| formula | symmetry | functional | smallest direct gap from eigenvalue self-consistent GW0 [eV] |
|---|---|---|---|
| RhIrSe<sub>3</sub> (rhodium iridium selenide) | R-3, No. 148 | evGW0 from r²SCAN | 1.05 |